DFT results

compound, space group, method, result
GeMo2O7, "P2_1, #4", r2SCAN+rVV10, volume of the unit cell (Z = 4) 423.6 Å³; volume per atom 10.59 Å³
zincblende CHf, "F-43m, #216", SCAN, volume of the conventional unit cell 125.5 Å³; number of atoms in the cell 8
MnRh2Zr, "P4/mmm, #123", MS-B86bl, cell volume V (4 atoms) 62.97 Å³
In2O40Sn19Sr19, "C2, #5", HSE06+D3, unit-cell volume 3147 Å³; number of formula units Z 2
Ge5C7, P3m1, PW91, unit cell volume (12 atoms) 142.4 Å³
Ag3CrO6, "Cmc2_1, #36", r2SCAN, unit-cell volume (40 atoms) 550.8 Å³
CGaHfNb, "P-3m1, #164", r2SCAN, unit cell volume 122.5 Å³; number of atoms in the cell 8
Heusler Co2FeSn, -, r2SCAN, volume of the unit cell (Z = 4) 211.8 Å³; volume per atom 13.24 Å³